Computed values

r2SCAN+U+rVV10 run on MnAlCl5 in C2/c finished: volume of the unit cell = 724.4 Å³, number of atoms in the cell = 28
r2SCAN+rVV10 run on Tl2PbZrSe4 in I-42m finished: volume of the unit cell (Z = 2) = 477.6 Å³
r2SCAN-L run on Sc3Pb2 in R-3m, #166 finished: volume of the unit cell (hexagonal axes) = 802.5 Å³, number of formula units Z = 6, volume per atom = 26.75 Å³
PBE run on TaNbO5 in Pmm2, #25 finished: volume of the unit cell (14 atoms) = 179.0 Å³
r2SCAN+D3(BJ)-ATM run on Bi2O2S in Pnnm, #58 finished: volume of the unit cell = 177.2 Å³, number of atoms in the cell = 10, volume per atom = 17.72 Å³
PBEsol run on Ta4Fe3 in P6/mmm, #191 finished: volume of the unit cell = 101.2 Å³, number of formula units Z = 1, volume per atom = 14.45 Å³
PET-OMAD-S (machine-learned potential) run on InGa3AlAs5 in Cm, #8 finished: volume of the unit cell (20 atoms) = 475.8 Å³
r²SCAN run on LuScAu2O6 in P2/m, #10 finished: volume of the unit cell (10 atoms) = 134.3 Å³, volume per atom = 13.43 Å³